Calculated properties

Task: estimate the r2SCAN result for GaPtTi₆ (space group Pm3̄, No. 200).
Answer: average Bader charge of Ti 0.76 e, average Bader charge of Pt -2.85 e and average Bader charge of Ga -1.73 e